Computed values

formula; symmetry; theory; result
Ge3 Pd1 Y2; Pmm2; r2SCAN; "cell volume 124.4 Å³; number of atoms in the cell 6"
Au3 Cu1 I4; C2/m; r2SCAN+D4; "cell volume 511.4 Å³; number of formula units Z 2"
Cs2 N4 Ta1 V1; I4̄; LDA; cell volume (16 atoms) 299.7 Å³
As2 Cu1 F2 Ga1 La4; P6₃/mmc; r2SCAN; cell volume (20 atoms) 474.6 Å³
O3-NaCrO2; R-3m; r2SCAN+U+rVV10; "cell volume (hexagonal axes) 120.7 Å³; number of formula units Z 3; volume per atom 10.06 Å³"
Ag1 C2 K2 N2; I4/mmm; r2SCAN; cell volume (Z = 4) 681.8 Å³
rocksalt GaP; Fm3̄m; PBEsol; cell volume (Z = 4) 131.7 Å³
Hf1 N4 Nb1 Ti1 V1; P2/m; PBEsol; "cell volume 80.19 Å³; number of atoms in the cell 8; volume per atom 10.02 Å³"